Formula & Space group & System & Method & Remark & Result \\
\hline
La$_3$Ru & Cmcm & - & DFT-r2SCAN & - & closest La–Ru contact distance 2.73 Å \\
Sc$_2$Ag$_2$AlIn & Pm & - & OFR2 & - & D(E) averaged from about 0.4 eV below to about 0.4 eV above E$_F$ 0.668 states/eV per atom \\
PdAg$_8$ & I4/mmm & - & GFN1-xTB (tight binding) & - & lowest optical-branch frequency at the BZ center (negative for an imaginary mode) 90.26 cm^-1 \\
NaNpVCl$_6$ & P$\bar{3}$1c & - & r2SCAN+U+rVV10 & - & convex hull distance ΔE$_{hull}$ 58 meV per atom; calculated density 3.77 g/cm³; ΔH$_f$ (incl. SOC) -2.009 eV atom⁻¹ \\
YbRh$_2$Si$_2$ & I4/mmm & (001) slab, Si-terminated, with 2 Rh beneath & DFT-r2SCAN & - & work function 4.72 eV \\
Ba2ThCd2Sb4 & C2/m & - & r2SCAN+rVV10 & - & convex hull distance ΔE$_{hull}$ 0.0 meV per atom; energy of cohesion 3.69 eV atom⁻¹; calculated density 6.76 g/cm³; ΔH$_f$ (incl. SOC) -0.953 eV atom⁻¹ \\
LiIn$_2$BiS$_2$ & I$\bar{4}$m2 & - & vdW-DF-cx & - & D(E) averaged from about 0.2 eV below to about 0.2 eV above E$_F$ 0.160 states/eV per atom \\
YbZnSn & P6$_3$mc & (10$\bar{1}$0) slab, film thickness 11.9 Å & DFT-PBEsol & doubtful & D(E) averaged from about 0.2 eV below to about 0.2 eV above E$_F$ 2.937 states/eV per atom \\
Y$_4$Pd$_3$Ga & Pmm2 & - & DFT-r2SCAN & - & average net Bader charge per Y atom 1.63 e; average net Bader charge per Pd atom -1.69 e; average net Bader charge per Ga atom -1.42 e \\
Na$_3$Hg$_2$F$_8$ & C2/m & - & DFT-HSE06 & - & calculated single-spin-channel band gap 4.78 eV \\
VPt6Zn & P4/mmm & - & r2SCAN + spin-orbit coupling & - & μ$_{orb}$ of V (spins ∥ c) 0.070 Bohr magnetons; orbital moment of V for a-axis magnetisation 0.057 Bohr magnetons \\
PrAu2Al2 & P4/nmm & - & DFT-r2SCAN & - & bulk modulus B$_0$ 107 GPa \\
Ti4C3S & P63/mmc & - & DFT-r2SCAN & - & EFG V$_{zz}$ (S) 2.83 ×10²¹ V/m²; asymmetry parameter η of the S EFG tensor 0.00; absolute value of eQV_zz/h at the sulfur nucleus 4.74 MHz; highest S NQR frequency 2.37 MHz \\
TaNbB$_4$ & Immm & - & DFT-r2SCAN & - & absolute value of eQV_zz/h at the niobium nucleus 34.4 MHz; highest Nb NQR frequency 5.74 MHz; EFG V$_{zz}$ (B) 0.05 ×10²¹ V/m²; asymmetry parameter η of the B EFG tensor 0.07; absolute value of eQV_zz/h at the boron nucleus 0.049 MHz; highest B NQR frequency 0.024 MHz \\
TlCeSn$_2$Br$_8$ & P2/m & - & DFT-HSE06 & - & magnitude of the largest Ce magnetic moment within atomic spheres 0.99 Bohr magnetons \\
RbSb$_2$Po$_4$ & P$\bar{1}$ & Sb-site vacancy, Wyck. 2i, x/a = 0.15, y/b = 0.2, z/c = 0.53 & r2SCAN+rVV10 with HSE06 band edges & further charges may be stable & acceptor ionization energy (−/0) 0.00 eV; trap depth E$_c$ − E$_t$ (−/0) 0.51 eV; trap level E$_t$ − E$_v$ (3−/−) 0.49 eV; trap depth E$_c$ − E$_t$ (3−/−) 0.02 eV \\
InTiPSe5 & C2/m & - & r2SCAN+rVV10 & - & calculated band gap E$_g$ 0.32 eV \\
Sr$_4$(CN$_2$)N$_2$ & Pnma & (101) slab, Sr-terminated, with N, N (out of CN), Sr, C (out of CN) and 2 N beneath, from the bulk band edges & DFT-HSE06 & - & surface ionization energy 2.55 eV \\
PdGeSeS$_2$ & C2/m & Se-site vacancy & DFT-HSE06 & further charges may be stable & acceptor ionization energy (−/0) 1.66 eV; trap depth E$_c$ − E$_t$ (−/0) 0.39 eV; trap level E$_t$ − E$_v$ (2−/−) 1.89 eV; trap depth E$_c$ − E$_t$ (2−/−) 0.15 eV \\
Sr2VO4 & Pna21 & (100) surface, ending in O over SrO, from the bulk band edges & r2SCAN+U & The ionisation energy lies outside the usual range, so it may be wrong & surface electron affinity χ 2.20 eV \\
Ca$_3$Zn$_2$Al$_9$ & Immm & - & DFT-r2SCAN & - & spectral reflectance R(λ) at 450 nm 67 %; spectral reflectance R(λ) at 550 nm 64 %; spectral reflectance R(λ) at 633 nm 62 %; spectral reflectance R(λ) at 650 nm 62 % \\
Sc3MgIr2 & P4/mmm & - & DFT-r2SCAN & - & formation energy from the elements -0.79 eV atom⁻¹ \\
rock-salt YSb & Fm-3m & - & r2SCAN+rVV10 & - & avg. on-site spring constant k of Y 102 N/m; avg. on-site spring constant k of Sb 112 N/m \\
AgCuIn2Te4 & I-4 & at 1 GPa & DFT-HSE06 & without LO-TO splitting & ω$_{max}$(Γ) 178 cm^-1 \\
GaSnO2F & P4mm & - & DFT-r2SCAN & - & average net Bader charge per Ga atom 2.03 e; average net Bader charge per Sn atom 1.47 e; average net Bader charge per O atom -1.34 e; average net Bader charge per F atom -0.82 e \\
TbSF & P4/nmm & F on the S site, at the defect's most favorable μ limit & r2SCAN with HSE06 band edges & - & formation energy at the VBM for charge state +1 -1.62 eV; formation energy at the VBM for charge state 0 0.53 eV \\
PrGaO$_3$ & Pnma & - & DFT-r2SCAN & 4f moments left out & net magnetization 0.00 μB per atom \\
Zr$_2$FeSi$_2$ & Immm & - & DFT-r2SCAN & - & EFG V$_{zz}$ (Si) 3.51 ×10²¹ V/m²; asymmetry parameter η of the Si EFG tensor 0.26 \\
sinoite (Si$_2$N$_2$O) & - & B on the Si site paired with N on the O site & DFT-HSE06 & shallow levels aren't counted & maximum stable charge 2 e; lowest stable net charge -2 e \\
SiGeC$_2$ & Ama2 & - & optPBE-vdW & - & formation energy from the elements 0.80 eV atom⁻¹ \\
Fe$_2$NiPt$_3$ & Cmmm & - & DFT-r2SCAN & - & stiffness coefficient c$_{44}$ 103 GPa; stiffness coefficient c$_{55}$ 106 GPa; stiffness coefficient c$_{66}$ 131 GPa \\
CaSnO$_2$S & P4mm & - & DFT-r2SCAN & - & Fröhlich polaron constant α of conduction electrons 0.899; polaron binding energy for electrons 52 meV; electron polaron effective mass 0.24 m_e; Frohlich coupling strength for holes 2.65; polaronic binding energy of a hole 157 meV; average ħω_LO 57 meV \\